Task: estimate the r²SCAN+U, at the ground state's structure result for α-SrGeO3.
Answer: Ce(III) 5d level depth below EC (est.) -0.37 eV

Task: estimate the PBEsol, at the ground state's structure result for tetragonal Lu2Si3O3N4 (No. 113).
Answer: Ce(III) 5d level depth below EC (est.) 0.33 eV

Task: estimate the PBEsol, at the ground state's structure result for Cs2KLuH6 (Fm-3m).
Answer: Ce(III) 5d level depth below EC (est.) 1.05 eV

Q: What does r²SCAN+U, at the ground state's structure give for LaMgAl11O19 (P63mc)?
A: The Ce(III) 5d level depth below EC (est.) is 0.69 eV.